B1 GaP | DFT-HSE06 | unit cell volume: 133.7 Å³ | number of formula units Z: 4
YNiO(BO3) (space group Pnma) | r2SCAN+U | unit cell volume: 312.8 Å³ | number of formula units Z: 4
GeSi3 (space group Pmn21) | DFT-PBEsol | unit-cell volume: 165.1 Å³ | number of formula units Z: 2
V2Pt (space group I4/mmm) | DFT-PBEsol | volume of the conventional unit cell (Z = 2): 82.26 Å³
Cu2SnS2Te (space group Imm2) | DFT-HSE06 | unit cell volume: 276.7 Å³ | number of atoms in the cell: 12
LaLuSi2O7 (space group C2) | DFT-PBEsol | cell volume V (22 atoms): 293.6 Å³
OsFeSb3As (space group Pm) | SevenNet-l3i5 (machine-learned potential) | unit cell volume: 117.7 Å³ | number of formula units Z: 1
Ba2LaNbO6 (space group C2/m) | SevenNet-0 (machine-learned potential) | unit cell volume (Z = 2): 333.7 Å³